DFT results

1. HfSSe/MoSSe heterobilayer: r2SCAN+rVV10 with HSE06 band edges (remark: this method failed a lab check: barrier for holes) hole barrier from the lower sheet into the upper 0.585 eV